Computed values

Q: What does r²SCAN give for the potassium actinium rhenium nitride K2AcReN4 in I-4?
A: The distance to the convex hull is 26 meV per atom, the E_coh is 4.70 eV per atom, the calculated density is 5.45 g cm⁻³ and the formation energy per atom including spin-orbit coupling is -0.698 eV per atom.